First-principles data

With PET-OMAD-S (machine-learned potential), we obtain for monoclinic Mg2Cd2ZnS3Se2 (Cm) a cell volume V of 478.7 Å³, a number of formula units Z of 2 and a volume per atom of 23.94 Å³.

Calculations on tetragonal Hg2GeSiAs4 (I-4) with r2SCAN+rVV10 yield a unit cell volume of 390.4 Å³ and a number of atoms in the cell of 16.

Calculations on trigonal Ge2Mo3C3Sn2 (P3m1) with vdW-DF-C09 yield a unit cell volume of 175.8 Å³, a number of atoms in the cell of 10 and a volume per atom of 17.58 Å³.

Calculations on trigonal Pb2MgSe2Te (P-3m1) with PBE yield a unit-cell volume of 171.1 Å³ and a number of formula units Z of 1.

Calculations on cubic RbNi2N (Fd-3m) with r2SCAN yield a cell volume (32 atoms) of 583.0 Å³.

Calculations on rhombohedral Cd2Hg2ZnTe5 (R3m) with PBEsol yield a volume of the unit cell (hexagonal axes) of 1017 Å³, a number of atoms in the cell of 30 and a volume per atom of 33.91 Å³.

With r2SCAN, we obtain for trigonal Ba4RhPd3 (P-3m1) a volume of the conventional unit cell of 244.2 Å³, a number of atoms in the cell of 8 and a volume per atom of 30.53 Å³.

With r2SCAN, we obtain for rhombohedral Be2Al4BC3 (R-3m) a unit cell volume (hexagonal axes, 30 atoms) of 314.1 Å³.

Calculations on cubic Ta7Ga (Im-3m) with r2SCAN yield a unit-cell volume of 281.6 Å³ and a number of atoms in the cell of 16.

With LDA, we obtain for 4H-zinc(II) sulfide a cell volume (Z = 4) of 147.6 Å³.

With r2SCAN0, we obtain for brüggenite (Ca(IO3)2·H2O) a cell volume V (Z = 4) of 627.8 Å³ and a volume per atom of 13.08 Å³.

Calculations on orthorhombic Pt2CuGa (Cmmm) with PET-MAD-S 1.6 (machine-learned potential) yield a cell volume of 111.8 Å³, a number of atoms in the cell of 8 and a volume per atom of 13.97 Å³.

Calculations on rhombohedral GeBiSbTe4 (R3m) with rev-vdW-DF2 yield a unit cell volume (hexagonal axes, Z = 3) of 665.8 Å³.

Calculations on rhombohedral ZrOs (R-3m) with PBEsol yield a unit cell volume (hexagonal axes, 6 atoms) of 102.8 Å³.

With r2SCAN, we obtain for orthorhombic TiSnO4 (Cmmm) a unit cell volume (Z = 2) of 135.2 Å³ and a volume per atom of 11.27 Å³.

Calculations on trigonal Mg2Zn2S3Se (P3m1) with r2SCAN yield a unit-cell volume (8 atoms) of 175.3 Å³ and a volume per atom of 21.91 Å³.

With r2SCAN+D3(BJ), we obtain for BiSBr (P3m1) a unit cell volume (3 atoms) of 89.60 Å³ and a volume per atom of 29.87 Å³.

Calculations on monoclinic BeGeAsP (Cc) with r2SCAN yield a conventional cell volume (16 atoms) of 297.3 Å³ and a volume per atom of 18.58 Å³.

Calculations on tetragonal Ni2NbGe2 (I4/mmm) with PBEsol yield a volume of the conventional unit cell of 137.1 Å³ and a number of atoms in the cell of 10.

With r2SCAN, we obtain for Y3RuGa3Ge2 (P-62m) a cell volume of 177.3 Å³ and a number of atoms in the cell of 9.

With r2SCAN, we obtain for orthorhombic WMo2Ni3Si3 (Pnma) a volume of the conventional unit cell of 451.8 Å³ and a number of atoms in the cell of 36.

Calculations on orthorhombic CuTaNbSb3 (I212121) with PBEsol yield a volume of the unit cell (24 atoms) of 461.6 Å³ and a volume per atom of 19.23 Å³.

With PBEsol, we obtain for FrKCl2 (R-3m) a unit-cell volume (hexagonal axes, 12 atoms) of 438.6 Å³ and a volume per atom of 36.55 Å³.

With r2SCAN+rVV10, we obtain for hexagonal HgIn2Se2 (P63/mmc) a unit cell volume (10 atoms) of 306.1 Å³.

With MACE-MPA-0 (machine-learned potential), we obtain for tetragonal PbHg2Zn2Se5 (I-4m2) a cell volume V (Z = 2) of 587.7 Å³.

Calculations on hexagonal HfZr5N6 (P-6m2) with optB86b-vdW yield a unit-cell volume (Z = 1) of 143.0 Å³.

With r2SCAN, we obtain for Ni2AlSi3 (Pn-3m) a cell volume V (Z = 2) of 158.9 Å³.

With r2SCAN, we obtain for tetragonal Cu6Hg2Zn3S9 (I-4m2) a cell volume V of 748.4 Å³, a number of formula units Z of 2 and a volume per atom of 18.71 Å³.

With EAM (force field), we obtain for tetragonal nickel (I4/mmm) a volume of the unit cell of 22.32 Å³, a number of atoms in the cell of 2 and a volume per atom of 11.16 Å³.

With rSCAN, we obtain for rhombohedral calcium metagermanate (R-3c) a cell volume (hexagonal axes) of 430.0 Å³, a number of formula units Z of 6 and a volume per atom of 14.33 Å³.

With PBEsol, we obtain for rhombohedral Hg7S5SeTe (R3m) a volume of the conventional unit cell (hexagonal axes, 42 atoms) of 905.5 Å³ and a volume per atom of 21.56 Å³.

With SevenNet-0 (machine-learned potential), we obtain for VNiBi (P63/mmc) (remark: not the ground state) a volume of the conventional unit cell (Z = 2) of 99.09 Å³.